Task: estimate the r2SCAN result for Nb3Al2 in P4/mbm.
Answer: CIELAB lightness L* 76, colour parameter a* 0.00, CIELAB b* 0.00 and C* value in CIELAB color space 0.00

Task: estimate the r2SCAN result for Ca5ZnO6 (calcium zinc oxide) in C2/m.
Answer: modulus of elasticity in shear 70 GPa and Young's modulus E 176 GPa

Q: What does HSE06 + SOC give for Ga2GeS in I-42d?
A: The intrinsic S at T = 900 K (DOS scattering model) is -804 μV/K.

Q: What does r2SCAN give for TiHfSbAs in P-3m1?
A: The average QTAIM charge of Hf is 1.58 e, the average QTAIM charge of Ti is 1.38 e, the average QTAIM charge of Sb is -1.24 e and the average QTAIM charge of As is -1.72 e.

Task: estimate the r2SCAN result for Sr2IrTaO6 (strontium iridium tantalum oxide) in Fm-3m.
Answer: E_f -2.67 eV per atom

Q: What does r²SCAN+rVV10 give for Co3PdTe8 in C2/m?
A: The K_0 is 52 GPa.

Q: What does TASK give for InGaS2 (indium gallium sulfide) in P63mc?
A: The computed TASK band gap indirectness (E_dir − E_g) is 0.00 eV.

Task: estimate the r2SCAN result for CrMoN2 (chromium molybdenum nitride) in P63/mmc.
Answer: relative change in magnetic moment per unit volumetric strain, (dM/M)/(dV/V) 1.72 and bulk modulus 275 GPa

Task: estimate the r²SCAN+rVV10 and r²SCAN result for YInSe3 (yttrium indium selenide) in R3m.
Answer: electron Fröhlich parameter α_e 0.661, electron-polaron binding energy E_b 16 meV, polaron effective mass m*_p (electron) 0.22 m_e, hole polaron coupling constant (Froehlich alpha) 1.40, polaron binding energy E_p (holes) 34 meV and m* (hole polaron) 1.4 m_e

Task: estimate the r²SCAN+rVV10 result for KHg2ScCl8 (potassium mercury scandium chloride) in P-1.
Answer: modulus of the scandium nuclear quadrupole coupling e²Qq/h 25.0 MHz and highest-frequency Sc NQR line 5.21 MHz

Task: estimate the r²SCAN+rVV10 result for W2TeSe3 in P-6m2.
Answer: CBM effective mass 0.50 m_e

Q: What does HSE12 give for InSnO3 (indium tin oxide) in P-31m (-2.4% biaxial strain in the (0001) plane, other dimensions held)?
A: The strong optical absorption onset E_onset at 10 μm⁻¹ is 4.328 eV, the optical reflectivity at a wavelength of 589 nm is 10.07 %, the index of refraction n for 589 nm light is 1.930, the k at 589 nm is 0.000, the index of refraction n for 193 nm light is 2.163 and the k at 193 nm is 0.851.

Task: estimate the r2SCAN result for LiSnBi3 intermetallic in R3m.
Answer: crystal density 8.01 g/cc, energy relative to competing phases 83 meV/atom, crystal binding energy relative to isolated atoms 2.42 eV per atom and N(E_F) 0.155 per eV per atom

Task: estimate the r2SCAN result for ScRu6Ge6 (scandium ruthenium germanide) in P6/mmm.
Answer: Ge 4p electron count per atom (filled states) 2.6 and centre of gravity of the occupied Ge 4p states with respect to the Fermi energy -3.96 eV

Q: What does PBEsol give for V5Sn intermetallic in Cmmm?
A: The mean atomic volume is 14.1 Å³ per atom.

Q: What does DD-RSH-CAM give for Al replacing Ti in hafnium titanate in P-1?
A: The (0/+) CTL above the VBM is 1.66 eV, the (0/+) CTL below the CBM is 4.40 eV, the (−/0) CTL above the VBM is 1.95 eV and the (−/0) CTL below the CBM is 4.11 eV.